With r²SCAN+rVV10 with HSE06 band edges, we obtain for P-3m1 Er2O2Se(0001) on P63mc ZnO(0001)A (remark: 4f levels left out) a valence band offset of the film with respect to the substrate of 1.51 eV and a conduction band offset of the film with respect to the substrate of 1.97 eV.
With r²SCAN+rVV10 with HSE06 band edges, we obtain for cubic Lu₂O₃(100) on top of tetragonal Ba₂OTe(001) a valence band offset of the film with respect to the substrate of -1.89 eV and a conduction band offset of the film with respect to the substrate of 1.41 eV.
With r²SCAN+rVV10 with HSE06 band edges, we obtain for triclinic CaGe₂O₅(010) on top of tetragonal BiOCl(001) a valence band offset of the film with respect to the substrate of -1.17 eV and a conduction band offset of the film with respect to the substrate of 0.138 eV.
With r²SCAN+rVV10 with HSE06 band edges, we obtain for rhombohedral BaSiF₆(101̄0) on top of monoclinic ScTaO₄(010) a valence band offset of the film with respect to the substrate of -2.61 eV and a conduction band offset of the film with respect to the substrate of 1.91 eV.
Calculations on C2/m Al2O3(100) on Pca21 CoAsS(010) with r²SCAN+rVV10 with HSE06 band edges yield a valence band offset of the film with respect to the substrate of -1.66 eV and a conduction band offset of the film with respect to the substrate of 3.20 eV.
With r²SCAN+rVV10 with HSE06 band edges, we obtain for cubic BaZrO₃(100) on top of orthorhombic Ca₂Si(100) a valence band offset of the film with respect to the substrate of -4.09 eV and a conduction band offset of the film with respect to the substrate of -0.09 eV.
With r²SCAN+rVV10, we obtain for tetragonal Ga₂AsP(100) [zincblende (110)] on top of cubic AlP(110) (remark: not checked against measurements) a valence band offset of the film with respect to the substrate of 0.93 eV and a conduction band offset of the film with respect to the substrate of 0.44 eV.
With r²SCAN+rVV10 with HSE06 band edges, we obtain for orthorhombic LaLuO₃(100) on top of cubic MgAl₂O₄(110) a valence band offset of the film with respect to the substrate of 0.53 eV and a conduction band offset of the film with respect to the substrate of -0.18 eV.
Calculations on orthorhombic Ca₂Ge(001) on top of rhombohedral Ba₂PCl(011̄2), lattice match 2 with r²SCAN+rVV10 with HSE06 band edges yield a valence band offset of the film with respect to the substrate of 2.07 eV and a conduction band offset of the film with respect to the substrate of 0.950 eV.
Calculations on F-43m GaAs(110) on Pnma Na2S5(110) with r²SCAN+rVV10 with HSE06 band edges yield a valence band offset of the film with respect to the substrate of 0.99 eV and a conduction band offset of the film with respect to the substrate of -0.49 eV.
Calculations on tetragonal AgYTe₂(100) on top of tetragonal BAsO₄(100) with r²SCAN+rVV10 with HSE06 band edges yield a valence band offset of the film with respect to the substrate of 5.05 eV and a conduction band offset of the film with respect to the substrate of -0.256 eV.
With r²SCAN+rVV10 with HSE06 band edges, we obtain for R-3m RbLaS2(10-14) on Pm-3m BaSnO3(110) a valence band offset of the film with respect to the substrate of 2.17 eV and a conduction band offset of the film with respect to the substrate of 3.02 eV.
Calculations on tetragonal XeF₂(101) on top of cubic Cu₂O(110) with r²SCAN+rVV10 with HSE06 band edges yield a valence band offset of the film with respect to the substrate of -1.41 eV and a conduction band offset of the film with respect to the substrate of 0.523 eV.
Calculations on P-3m1 MgCl2(0001) on R-3m Ge4As2Te7(0001) with r²SCAN+rVV10 with HSE06 band edges yield a valence band offset of the film with respect to the substrate of -4.51 eV.
Calculations on cubic BP(100) on top of cubic Lu₂O₃(100) with r²SCAN+rVV10 with HSE06 band edges yield a valence band offset of the film with respect to the substrate of 3.45 eV and a conduction band offset of the film with respect to the substrate of -0.315 eV.
Calculations on orthorhombic YCuS₂(100) on top of tetragonal CaZnF₄(101) with r²SCAN+rVV10 with HSE06 band edges yield a valence band offset of the film with respect to the substrate of 4.99 eV and a conduction band offset of the film with respect to the substrate of -0.18 eV.
With r²SCAN+rVV10 with HSE06 band edges, we obtain for Fm-3m MgS(100) on P4/nmm ThOS(001) a valence band offset of the film with respect to the substrate of 0.859 eV and a conduction band offset of the film with respect to the substrate of 2.85 eV.
Calculations on SiO₂(100) [P4₃2₁2] on top of cubic Na₂Te(111) with r²SCAN+rVV10 with HSE06 band edges yield a valence band offset of the film with respect to the substrate of -3.73 eV and a conduction band offset of the film with respect to the substrate of 1.14 eV.
Calculations on monoclinic Ta₂O₅(100) on top of SiC(110) [F4̄3m] with r²SCAN+rVV10 with HSE06 band edges yield a valence band offset of the film with respect to the substrate of -1.91 eV and a conduction band offset of the film with respect to the substrate of 0.56 eV.
With r²SCAN+rVV10 with HSE06 band edges, we obtain for rhombohedral Bi₂Se₃(0001) on top of cubic BaSnO₃(100) a valence band offset of the film with respect to the substrate of 0.78 eV.
Experiment gives the interface of Si with GaAs a valence band offset of 0.05 eV (Si's edge is the higher, photoemission). Calculations on cubic Si(110) on top of cubic GaAs(110) with r²SCAN+rVV10 yield a valence band offset of the film with respect to the substrate of -0.26 eV.
Calculations on cubic NaF(100) on top of rhombohedral Ba₃As₂O₈(011̄2) with r²SCAN+rVV10 with HSE06 band edges yield a valence band offset of the film with respect to the substrate of -1.77 eV and a conduction band offset of the film with respect to the substrate of 0.792 eV.
Calculations on F-43m InP(110) on P21/m HfS3(001) with r²SCAN+rVV10 with HSE06 band edges yield a valence band offset of the film with respect to the substrate of 1.12 eV and a conduction band offset of the film with respect to the substrate of 0.57 eV.
Calculations on cubic Li₂S(111) on top of InSe(0001) [P6̄m2] with r²SCAN+rVV10 with HSE06 band edges yield a valence band offset of the film with respect to the substrate of 0.376 eV and a conduction band offset of the film with respect to the substrate of 3.60 eV.